Simulation summary

Calculations on Si-site Al (Al_Si) in chalcopyrite CdSiSb2 with r2SCAN+rVV10 with HSE06 band edges yield a transition level above valence band (0/-1) of 0.01 eV and a transition level below conduction band (0/-1) of 0.93 eV.
With HSE, we obtain for a H interstitial defect (H_i) in ordered GaAs0.875P0.125 (space group F-43m) a transition level above valence band (+1/-1) of 1.02 eV and a transition level below conduction band (+1/-1) of 0.47 eV.
Calculations on Al-site Ag (Ag_Al) in glassy Al2O3 (⟨…⟩ over sites) with HSE (remark: this method failed its lab check; a learned potential made the glass; the carrier often lies away from the defect) yield a transition level above valence band (+1/0) of 0.83 eV and a transition level below conduction band (+1/0) of 4.63 eV.
Calculations on a Ru interstitial defect (Ru_i) in molybdenite (MoS2) (space group P6_3/mmc) with r2SCAN+rVV10 with HSE06 band edges (remark: further charges may be stable) yield a transition level above valence band (+2/0) of 0.40 eV, a transition level below conduction band (+2/0) of 1.08 eV, a transition level above valence band (0/-1) of 0.81 eV, a transition level below conduction band (0/-1) of 0.67 eV, a transition level above valence band (-1/-2) of 1.21 eV and a transition level below conduction band (-1/-2) of 0.27 eV.
Calculations on antisite La on the Ag sublattice (La_Ag) in LaAgOTe (space group P4/nmm) with r2SCAN with HSE06 band edges yield a transition level above valence band (-1/-2) of 1.71 eV, a transition level below conduction band (-1/-2) of 0.69 eV, a transition level above valence band (-2/-3) of 2.07 eV, a transition level below conduction band (-2/-3) of 0.33 eV, a transition level above valence band (-3/-4) of 2.17 eV and a transition level below conduction band (-3/-4) of 0.23 eV.
Calculations on Sc-site Nb (Nb_Sc) in glassy Sc2O3 (⟨…⟩ over sites) with HSE (remark: this method failed its lab check; a learned potential made the glass) yield a transition level above valence band (+2/+1) of 3.60 eV, a transition level below conduction band (+2/+1) of 1.89 eV, a transition level above valence band (+1/0) of 4.22 eV, a transition level below conduction band (+1/0) of 1.27 eV, a transition level above valence band (0/-1) of 4.69 eV and a transition level below conduction band (0/-1) of 0.80 eV.
With DD-RSH-CAM, we obtain for O vacancy in Tm2Ti2O7 (space group Fd-3m) (site 48f at 0.42 0.12 0.12) (remark: further charges may be stable; 4f levels left out) a transition level above valence band (+2/0) of 4.47 eV and a transition level below conduction band (+2/0) of 0.98 eV.
With r2SCAN with HSE06 band edges, we obtain for Al-site Si (Si_Al) in ordered Ga0.75Al0.25N (space group Cm) (remark: further charges may be stable) a transition level above valence band (+1/0) of 3.69 eV and a transition level below conduction band (+1/0) of 0.04 eV.
Calculations on As vacancy in In3AsSe6 (space group P-1) with r2SCAN+rVV10 with HSE06 band edges yield a transition level above valence band (+1/-1) of 0.72 eV, a transition level below conduction band (+1/-1) of 0.69 eV, a transition level above valence band (-1/-3) of 0.85 eV and a transition level below conduction band (-1/-3) of 0.56 eV.
With HSE, we obtain for Cd-site In (In_Cd) in Cs2CdSn3Se8 (space group P2_12_12_1) (remark: further charges may be stable) a transition level above valence band (+1/0) of 1.98 eV and a transition level below conduction band (+1/0) of 0.04 eV.
When InP (F-43m) is measured, the defect level above the valence band is 0.06 eV (for Cu, acceptor). Calculations on Cu on In's site in zinc-blende InP (space group F-43m) with r2SCAN+rVV10 with HSE06 band edges (remark: further charges may be stable) yield a transition level above valence band (0/-1) of 0.16 eV, a transition level below conduction band (0/-1) of 1.26 eV, a transition level above valence band (-1/-2) of 0.84 eV and a transition level below conduction band (-1/-2) of 0.58 eV.
With r2SCAN with HSE06 band edges, we obtain for Ba-site Sr (Sr_Ba) in cubic BaF2 a transition level above valence band (+1/0) of 2.02 eV, a transition level below conduction band (+1/0) of 6.75 eV, a transition level above valence band (0/-1) of 8.43 eV and a transition level below conduction band (0/-1) of 0.33 eV.